{"formula": "CaPdPt2O6", "sg": "No. 65", "xc": "r2SCAN", "stiffness matrix element C44 [GPa]": 38.1, "stiffness matrix element C55 [GPa]": 48.7, "stiffness matrix element C66 [GPa]": 91.7}
{"formula": "Sr2ZrSe4", "sg": "No. 55", "xc": "r²SCAN+rVV10", "stiffness matrix element C44 [GPa]": 29.6, "stiffness matrix element C55 [GPa]": 33.2, "stiffness matrix element C66 [GPa]": 28.9}
{"formula": "AgNiScF6", "sg": "P-31c", "xc": "r²SCAN+U", "stiffness matrix element C11 [GPa]": 107, "stiffness matrix element C12 [GPa]": 66.0, "stiffness matrix element C13 [GPa]": 40.5, "stiffness matrix element C33 [GPa]": 44.4, "stiffness matrix element C44 [GPa]": 14.2, "stiffness matrix element C15 [GPa]": 5.0}
{"formula": "TiNbCo2", "sg": "No. 123", "xc": "r2SCAN", "stiffness matrix element C11 [GPa]": 281, "stiffness matrix element C12 [GPa]": 118, "stiffness matrix element C13 [GPa]": 134, "stiffness matrix element C33 [GPa]": 276, "stiffness matrix element C44 [GPa]": 84.2, "stiffness matrix element C66 [GPa]": 78.5}
{"formula": "C10H6CuN6O8", "sg": "No. 2", "xc": "r²SCAN+rVV10", "stiffness matrix element C45 [GPa]": 3.3, "stiffness matrix element C46 [GPa]": -3.3, "stiffness matrix element C56 [GPa]": 3.2}
{"formula": "MgPt3B", "sg": "No. 166", "xc": "r2SCAN", "stiffness matrix element C11 [GPa]": 318, "stiffness matrix element C12 [GPa]": 142, "stiffness matrix element C13 [GPa]": 98.2, "stiffness matrix element C33 [GPa]": 220, "stiffness matrix element C44 [GPa]": 39.6, "stiffness matrix element C14 [GPa]": -1.0}
{"formula": "InAl2CrSe6", "sg": "No. 15", "xc": "r2SCAN", "stiffness matrix element C11 [GPa]": 98.9, "stiffness matrix element C12 [GPa]": 40.3, "stiffness matrix element C13 [GPa]": 40.9, "stiffness matrix element C22 [GPa]": 106, "stiffness matrix element C23 [GPa]": 46.4, "stiffness matrix element C33 [GPa]": 110}
{"formula": "ScHfCu4", "sg": "P4/mmm", "xc": "r2SCAN", "stiffness matrix element C11 [GPa]": 161, "stiffness matrix element C12 [GPa]": 120, "stiffness matrix element C13 [GPa]": 99.5, "stiffness matrix element C33 [GPa]": 208, "stiffness matrix element C44 [GPa]": 59.6, "stiffness matrix element C66 [GPa]": 110}
{"formula": "Sc6Bi2SbSe3", "sg": "No. 12", "xc": "r2SCAN", "stiffness matrix element C46 [GPa]": -9.9}
{"formula": "ZnMnWO6", "sg": "No. 102", "xc": "r²SCAN+U and HSE06", "stiffness matrix element C11 [GPa]": 275, "stiffness matrix element C12 [GPa]": 189, "stiffness matrix element C13 [GPa]": 146, "stiffness matrix element C33 [GPa]": 413, "stiffness matrix element C44 [GPa]": 94.2, "stiffness matrix element C66 [GPa]": 186}
{"formula": "YRuPdGe2", "sg": "No. 119", "xc": "r2SCAN", "stiffness matrix element C11 [GPa]": 214, "stiffness matrix element C12 [GPa]": 109, "stiffness matrix element C13 [GPa]": 97.5, "stiffness matrix element C33 [GPa]": 219, "stiffness matrix element C44 [GPa]": 68.1, "stiffness matrix element C66 [GPa]": 96.5}
{"formula": "Y2Ru3Al", "sg": "No. 166", "xc": "r2SCAN", "stiffness matrix element C11 [GPa]": 227, "stiffness matrix element C12 [GPa]": 123, "stiffness matrix element C13 [GPa]": 95.7, "stiffness matrix element C33 [GPa]": 202, "stiffness matrix element C44 [GPa]": 31.8, "stiffness matrix element C14 [GPa]": 9.3}
{"formula": "Li2HfTeO6", "sg": "No. 146", "xc": "r2SCAN", "stiffness matrix element C11 [GPa]": 258, "stiffness matrix element C12 [GPa]": 47.4, "stiffness matrix element C13 [GPa]": 95.1, "stiffness matrix element C33 [GPa]": 273, "stiffness matrix element C44 [GPa]": 127, "stiffness matrix element C14 [GPa]": -29.8}
{"formula": "KLiS", "sg": "No. 129", "xc": "r2SCAN", "stiffness matrix element C11 [GPa]": 61.7, "stiffness matrix element C12 [GPa]": 12.8, "stiffness matrix element C13 [GPa]": 20.1, "stiffness matrix element C33 [GPa]": 47.1, "stiffness matrix element C44 [GPa]": 15.4, "stiffness matrix element C66 [GPa]": 28.9}
{"formula": "Bi2MnSnO6", "sg": "No. 146", "xc": "r²SCAN+U", "stiffness matrix element C11 [GPa]": 174, "stiffness matrix element C12 [GPa]": 112, "stiffness matrix element C13 [GPa]": 40.3, "stiffness matrix element C33 [GPa]": 114, "stiffness matrix element C44 [GPa]": 28.0, "stiffness matrix element C14 [GPa]": 18.8}
{"formula": "In2Ta3Cl9", "sg": "C2/m", "xc": "r²SCAN+rVV10", "stiffness matrix element C44 [GPa]": 9.6, "stiffness matrix element C55 [GPa]": 3.3, "stiffness matrix element C66 [GPa]": 16.7, "stiffness matrix element C15 [GPa]": -0.6, "stiffness matrix element C25 [GPa]": -0.1, "stiffness matrix element C35 [GPa]": -1.9}
{"formula": "BiNiO3 (bismuth nickelate)", "sg": "No. 2", "xc": "r²SCAN+U", "stiffness matrix element C24 [GPa]": -10.7, "stiffness matrix element C25 [GPa]": 3.7, "stiffness matrix element C26 [GPa]": -9.3, "stiffness matrix element C34 [GPa]": -10.8, "stiffness matrix element C35 [GPa]": 9.8, "stiffness matrix element C36 [GPa]": -20.3}
{"formula": "C11H17NO3", "sg": "No. 1", "xc": "r²SCAN+rVV10", "stiffness matrix element C24 [GPa]": 1.6, "stiffness matrix element C25 [GPa]": -0.5, "stiffness matrix element C26 [GPa]": 0.6, "stiffness matrix element C34 [GPa]": -1.4, "stiffness matrix element C35 [GPa]": 4.7, "stiffness matrix element C36 [GPa]": -4.0}
{"formula": "Ba2SrIn2As4", "sg": "No. 12", "xc": "r²SCAN+rVV10", "stiffness matrix element C46 [GPa]": 0.3}
{"formula": "Ba2SnSb2", "sg": "No. 36", "xc": "r²SCAN+rVV10", "stiffness matrix element C11 [GPa]": 61.1, "stiffness matrix element C12 [GPa]": 27.7, "stiffness matrix element C13 [GPa]": 15.5, "stiffness matrix element C22 [GPa]": 55.2, "stiffness matrix element C23 [GPa]": 17.6, "stiffness matrix element C33 [GPa]": 51.0}
{"formula": "Y2GaSi", "sg": "No. 38", "xc": "r2SCAN", "stiffness matrix element C44 [GPa]": 55.7, "stiffness matrix element C55 [GPa]": 51.7, "stiffness matrix element C66 [GPa]": 88.5}
{"formula": "La2Al3Ge4", "sg": "No. 64", "xc": "r2SCAN", "stiffness matrix element C11 [GPa]": 101, "stiffness matrix element C12 [GPa]": 47.8, "stiffness matrix element C22 [GPa]": 140, "stiffness matrix element C23 [GPa]": 49.7, "stiffness matrix element C33 [GPa]": 109}
{"formula": "Ba2LaMnTe5", "sg": "No. 36", "xc": "r²SCAN+rVV10", "stiffness matrix element C44 [GPa]": 13.0, "stiffness matrix element C55 [GPa]": 28.1, "stiffness matrix element C66 [GPa]": 15.0}
{"formula": "Li4PdSnO6", "sg": "No. 5", "xc": "r2SCAN", "stiffness matrix element C44 [GPa]": 43.5, "stiffness matrix element C55 [GPa]": 47.7, "stiffness matrix element C66 [GPa]": 73.5, "stiffness matrix element C15 [GPa]": 15.5, "stiffness matrix element C25 [GPa]": -22.0, "stiffness matrix element C35 [GPa]": -1.6}
{"formula": "Rb2TaTe3", "sg": "No. 2", "xc": "r²SCAN+rVV10", "stiffness matrix element C45 [GPa]": -0.2, "stiffness matrix element C46 [GPa]": 0.9, "stiffness matrix element C56 [GPa]": 0.5}
{"formula": "BaNi2Si", "sg": "Pmmn", "xc": "r2SCAN", "stiffness matrix element C44 [GPa]": 11.0, "stiffness matrix element C55 [GPa]": 8.3, "stiffness matrix element C66 [GPa]": 50.4}
{"formula": "Hf2ON2", "sg": "No. 1", "xc": "r2SCAN", "stiffness matrix element C24 [GPa]": 0.1, "stiffness matrix element C25 [GPa]": 1.6, "stiffness matrix element C26 [GPa]": -8.6, "stiffness matrix element C34 [GPa]": 1.8, "stiffness matrix element C35 [GPa]": 1.8, "stiffness matrix element C36 [GPa]": 5.3}
{"formula": "Y5RhIn4", "sg": "No. 123", "xc": "r2SCAN", "stiffness matrix element C11 [GPa]": 92.1, "stiffness matrix element C12 [GPa]": 52.4, "stiffness matrix element C13 [GPa]": 59.9, "stiffness matrix element C33 [GPa]": 86.3, "stiffness matrix element C44 [GPa]": 43.8, "stiffness matrix element C66 [GPa]": 39.1}
{"formula": "CoPTe", "sg": "No. 29", "xc": "r2SCAN", "stiffness matrix element C44 [GPa]": 84.6, "stiffness matrix element C55 [GPa]": 93.2, "stiffness matrix element C66 [GPa]": 84.6}
{"formula": "LiCl·H2O", "sg": "No. 63", "xc": "r2SCAN", "stiffness matrix element C44 [GPa]": 20.9, "stiffness matrix element C55 [GPa]": 19.0, "stiffness matrix element C66 [GPa]": 13.8}
{"formula": "Ca2Au5Si2", "sg": "No. 123", "xc": "r2SCAN", "stiffness matrix element C11 [GPa]": 119, "stiffness matrix element C12 [GPa]": 66.8, "stiffness matrix element C13 [GPa]": 81.1, "stiffness matrix element C33 [GPa]": 125, "stiffness matrix element C44 [GPa]": 4.3, "stiffness matrix element C66 [GPa]": 15.9}
{"formula": "CaMoO3(SeO3)", "sg": "P-1", "xc": "r2SCAN", "stiffness matrix element C45 [GPa]": 2.1, "stiffness matrix element C46 [GPa]": 4.6, "stiffness matrix element C56 [GPa]": 3.3}